1. Ba1 Ca2 S3 (Immm): DFT (r2SCAN) unit cell volume (12 atoms) 332.1 Å³
2. Ag2 Co2 In3 Sb3 (P3m1): r2SCAN+SOC unit cell volume (10 atoms) 212.7 Å³
3. As2 In5 P3 (R3m): GFN1-xTB (tight binding) unit cell volume (hexagonal axes) 813.4 Å³, number of formula units Z 3
4. Al3 Mo1 Ru4 (P4/mmm): OFR2 unit cell volume 108.3 Å³, number of atoms in the cell 8, volume per atom 13.54 Å³
5. Ni2PdAu3Zn6 (I4mm): DFT (r2SCAN) unit cell volume (24 atoms) 335.9 Å³
6. Ir6 Ru1 Zr1 (P4/mmm): MACE-MPA-0 (machine-learned potential) unit cell volume (Z = 1) 120.6 Å³
7. titanite-type CaSi2O5: hybrid DFT (HSE06) unit cell volume (32 atoms) 321.6 Å³
8. O6 Sn1 Sr2 Ti1 (P4/mmm): rigid-ion Morse (force field) unit cell volume (Z = 1) 127.5 Å³
9. Ge2 Ni1 Sr1 (R-3m): MACE-MPA-0 (machine-learned potential) unit cell volume (hexagonal axes, Z = 3) 248.1 Å³
10. Pt3 Ru1 (I4/mmm): DFT-LDA unit cell volume (Z = 2) 115.0 Å³
11. Ni21 P6 Sn2 (Fm-3m): DFT (r2SCAN) unit cell volume 1333 Å³, number of atoms in the cell 116, volume per atom 11.49 Å³
12. C4 Cu1 N3 (Ima2): rVV10 unit cell volume (32 atoms) 447.4 Å³
13. Bi4 Si1 Sn1 Zn2 (I-4): DFT (PBEsol) unit cell volume 514.0 Å³, number of formula units Z 2
14. Ti2InC MAX phase: DFT (r2SCAN) unit cell volume (8 atoms) 120.1 Å³
15. Na6 Se7 Sn2 (C2/c): r2SCAN+rVV10 unit cell volume 1645 Å³, number of atoms in the cell 60, volume per atom 27.41 Å³
16. Al1 B2 Mo1 W1 (Cmcm): DFT (r2SCAN) unit cell volume 221.4 Å³, number of formula units Z 4, volume per atom 11.07 Å³
17. Al1 Os3 Tc4 (P2/m): DFT (r2SCAN) unit cell volume (80 atoms) 1125 Å³
18. Co1 Lu6 O24 V5 (I-4): r2SCAN+U unit cell volume (72 atoms) 815.0 Å³
19. Ag1 Mg2 Pd1 Sb2 (P-4m2): DFT-LDA unit cell volume 124.9 Å³, number of atoms in the cell 6
20. LaSc2RhZn2 (I4mm): PET-MAD-S 1.6 (machine-learned potential) unit cell volume 485.3 Å³, number of atoms in the cell 24
21. δ-U2Ti: DFT (r2SCAN) unit cell volume 54.39 Å³, number of formula units Z 1
22. Al1 B2 N3 (Cmcm): DFT-LDA unit cell volume (24 atoms) 215.0 Å³
23. Mg2 P2 Pb1 (P-4m2): MACE-MPA-0 (machine-learned potential) unit cell volume 110.3 Å³, number of formula units Z 1
24. Fe1 Ru1 Ta1 Tl1 (F-43m): MACE-MPA-0 (machine-learned potential) unit cell volume 252.6 Å³, number of atoms in the cell 16
25. D1a WNi4: DFT (PBEsol) unit cell volume (10 atoms) 112.7 Å³, volume per atom 11.27 Å³
26. Li1 Pd2 Sn1 (Fm-3m): DFT (r2SCAN) unit cell volume (16 atoms) 249.4 Å³
27. Cu2 Hg1 Se4 Sn1 (I-4): DFT-LDA unit cell volume 376.4 Å³, number of formula units Z 2
28. C4 Cr1 Ta2 Zr1 (C2/m): MACE-MPA-0 (machine-learned potential) unit cell volume (16 atoms) 176.3 Å³
29. CdHg6Te7 (R3m): DFT (PBEsol) unit cell volume (hexagonal axes) 1447 Å³, number of atoms in the cell 42
30. V2W4Al3C3 (C2/c): DFT (r2SCAN) unit cell volume 612.0 Å³, number of formula units Z 4
31. C14H12AgN3O5 (P-1): r2SCAN+rVV10 unit cell volume 675.5 Å³, number of atoms in the cell 70
32. In4 P1 Sb3 (Cm): HISS unit cell volume 509.6 Å³, number of formula units Z 2, volume per atom 31.85 Å³